First-principles data

## ScNb2C2 [C2/c]
DFT-r2SCAN results
volume of the conventional unit cell: 276.0 Å³
number of atoms in the cell: 20

## Li6La2Ag7Au [Pm]
PET-MAD-S 1.6 (machine-learned potential) results
volume of the conventional unit cell (16 atoms): 308.6 Å³
volume per atom: 19.28 Å³